DFT results

According to PBEsol, a neutral Te interstitial in MgCd4Zn2Te7 in Imm2 (28-atom cell, from the pure elements) has a defect formation energy of 1.7 eV.
According to OFR2, a neutral lanthanum vacancy (5-fold site) in As3La8NP3 in #166 (pure-element reservoirs, 30-atom supercell) (remark: doubtful: it includes the strain energy of another functional's geometry) has a defect formation energy of 3.4 eV.
According to r2SCAN, a neutral oxygen vacancy in AcO3Ru in #62 (μ_O at the O-rich limit) has a defect formation energy of 4.2 eV.
At the PET-OMat-S (machine-learned potential) level, a neutral manganese vacancy in CuGaMn4Se8 in #119 (pure-element reservoirs, 28-atom supercell) shows a defect formation energy of 1.6 eV.
According to PBEsol, a neutral silicon vacancy (site 2 of 2) in NiSi3Zr2 in #69 (pure-element reservoirs, 24-atom supercell) has a defect formation energy of 2.1 eV.
According to r2SCAN, a neutral oxygen vacancy in BaNiO3 in #194 (μ_O at the O-rich limit) has a defect formation energy of 0.5 eV.
According to r2SCAN+rVV10, a neutral selenium vacancy in AgRb2Se4V in #70 (μ_Se at the Se-rich limit) has a defect formation energy of 2.6 eV.
According to SevenNet-0 (machine-learned potential), a neutral sulfur antisite on the tin site (site 1 of 2) in PtS8Sn2Ti in #10 (pure-element reservoirs, 24-atom supercell) (remark: doubtful: it includes the strain energy of another functional's geometry) has a defect formation energy of 2.7 eV.
At the r2SCAN+SOC level, a neutral molybdenum vacancy in Al3MoRu4 in #139 (pure-element reservoirs, 32-atom supercell) (remark: doubtful) shows a defect formation energy of 4.1 eV.
According to r2SCAN, a neutral oxygen vacancy in pyrochlore O7Sc2Si2 in #227 (48f (0.43, 0.12, 0.12), under oxygen-rich growth conditions) has a defect formation energy of 6.8 eV.
According to GAM, a neutral indium vacancy (site 3 of 3) in AsGa3In3Sb5 in #156 (pure-element reservoirs, 36-atom supercell) has a defect formation energy of 1.6 eV.
According to AM05, neutral copper in an interstitial position in GeLi2MgTe4 in #82 (pure-element reservoirs, 32-atom supercell) (remark: doubtful: it includes the strain energy of another functional's geometry) has a defect formation energy of 1.2 eV.
At the WC level, a neutral Pd vacancy (site 4 of 4) in HfZrTiPd4As4 in P1 (33-atom cell, from the pure elements) (remark: doubtful: it includes the strain energy of another functional's geometry) shows a defect formation energy of 1.1 eV.
At the r2SCAN level, a neutral Ni vacancy in Ni4Ga3Si in Im-3m (Ni-rich) shows a defect formation energy of 0.3 eV.
At the r2SCAN level, a neutral silicon vacancy in BaNi2Si2 in #63 (μ_Si at the Si-rich limit) shows a defect formation energy of 2.8 eV.
According to LDA, a neutral germanium vacancy (site 3 of 4) in ordered Si0.5Ge0.5 in #146 (silicon-rich, 48 atoms/cell) (remark: doubtful: it includes the strain energy of another functional's geometry) has a defect formation energy of 2.8 eV.
At the SCAN level, a neutral Si vacancy (site 3 of 11) in Ge5Si11 in Cm (32-atom cell, Ge-rich) (remark: doubtful: it includes the strain energy of another functional's geometry) shows a defect formation energy of 2.9 eV.
According to PBEsol, a neutral Cu vacancy (4-fold site) in Ba2MgCu3As4 in P-4m2 (30-atom cell, from the pure elements) has a defect formation energy of 0.5 eV.
According to r2SCAN, a neutral Ni vacancy in ZnNiCr4S8 in F-43m (Ni-rich) has a defect formation energy of 1.7 eV.
At the TM level, a neutral zirconium antisite on the aluminum site (site 1 of 4) in Al8YZr3 in #156 (pure-element reservoirs, 36-atom supercell) (remark: doubtful: it includes the strain energy of another functional's geometry) shows a defect formation energy of 1.0 eV.
At the optPBE-vdW level, a neutral bismuth vacancy in BiIrO4 in #2 (pure-element reservoirs, 36-atom supercell) (remark: doubtful: it includes the strain energy of another functional's geometry) shows a defect formation energy of 4.5 eV.
According to PBEsol, a neutral Mg vacancy (site 1 of 3) in MgCdS2 in P3m1 (48-atom cell, from the pure elements) has a defect formation energy of 6.0 eV.
According to MACE-MPA-0 (machine-learned potential), a neutral aluminum vacancy (site 3 of 3) in Al3As5Ga3P in #6 (pure-element reservoirs, 24-atom supercell) has a defect formation energy of 3.4 eV.
According to r2SCAN, a neutral Ni vacancy in Ca2NiN2 in I4/mmm (Ni-rich) has a defect formation energy of 2.5 eV.
At the r2SCAN level, a neutral silicon vacancy in X1-Lu2O5Si (μ_Si at the Si-rich limit) shows a defect formation energy of 12.9 eV.
According to PBEsol, a neutral strontium vacancy in O12Si4Sr2Th in #125 (μ_Sr at the Sr-rich limit) has a defect formation energy of 9.7 eV.
According to r2SCAN+U, a neutral oxygen vacancy in MnO3Si in #15 (8f (0.13, 0.26, 0.14), under oxygen-rich growth conditions) has a defect formation energy of 5.8 eV.
At the HSE06 level, a neutral cadmium vacancy in CdLaPd in #157 (pure-element reservoirs, 27-atom supercell) (remark: doubtful: it includes the strain energy of another functional's geometry) shows a defect formation energy of 1.5 eV.
At the HSE06 level, a neutral cadmium antisite on the tellurium site (site 1 of 2) in ordered CdS0.6Te0.4 in #8 (pure-element reservoirs, 30-atom supercell) shows a defect formation energy of 3.0 eV.
At the r2SCAN level, a neutral nickel vacancy in InNi2Sc2 in #127 (μ_Ni at the Ni-rich limit) shows a defect formation energy of 0.7 eV.
At the r2SCAN level, a neutral copper vacancy in Cu3GeS4 in #121 (μ_Cu at the Cu-rich limit) shows a defect formation energy of 1.3 eV.
According to optB88-vdW, a neutral tantalum vacancy (site 2 of 2) in MoP3TaW in #25 (pure-element reservoirs, 48-atom supercell) (remark: doubtful: it includes the strain energy of another functional's geometry) has a defect formation energy of 2.7 eV.